{"compound": "DyTaO4", "space_group": "P2/c", "method": "r²SCAN", "remark": "not the ground state", "cell volume [Å³]": 148.1, "number of formula units Z": 2, "volume per atom [Å³]": 12.35}